Within r2SCAN meta-GGA, Au1 Ca1 Si1 (P63/mmc) is found to have a Ca local moment of 0.03 Bohr magnetons, an Au local moment of 0.05 Bohr magnetons and a Si local moment of 0.09 Bohr magnetons.
La4 S1 Sb3 (P2/c) was studied in r²SCAN+rVV10, from the Fermi surface, where its average plasma frequency ω_p equals 3.03 eV.
Au4 Ba1 Ca2 Mg1 (R-3m) was studied in r2SCAN meta-GGA, where its unscreened Drude plasma energy equals 3.75 eV, its smallest principal value of unscreened ħω_p equals 3.59 eV, its lowest plasmon energy equals 10.31 eV, its quasi-static Q_LSPR (−ε_1/ε_2) at 633 nm equals 0.76, its absorptance averaged over the solar spectrum in the opaque limit equals 36 % and its light transmittance τ_v of a 10 nm layer equals 41 %.
Co1 Pd1 Pt1 (P-3m1) was studied in r2SCAN meta-GGA, where its largest atom-resolved magnetic moment equals 2.22 Bohr magnetons, its μ_0M_s equals 0.00 T, its magnitude of the spin polarisation P at the Fermi energy equals 0.00 % and its lowest energy among non-FM spin configurations, referenced to FM equals -12 meV per magnetic atom.
Within mBEEF, C6H2B2Cl2Se4 (P-1) (remark: doubtful: it includes the strain energy of another functional's geometry) is found to have an E_form of -0.17 eV/atom.
N2 Tl1 V1 (Fd-3m) was studied in r2SCAN meta-GGA (remark: doubtful), where its hole effective mass m_h* harmonically averaged over directions equals 0.306 m0.
Within r²SCAN+rVV10, 1T-zirconium disulfide (P-3m1) is found to have a mass density of 3.76 g/cm3, an energy relative to competing phases of -55 meV per atom and a cohesive energy of 5.82 eV/atom. As measured, it has a density of 3.87 g/cm³ (hexagonal) and a cohesive energy of 5.98 eV per atom (heats of formation).
Au1 Ba1 F6 (P-1) was studied in r²SCAN and HSE06, where its static dielectric constant ε_0 equals 8.2.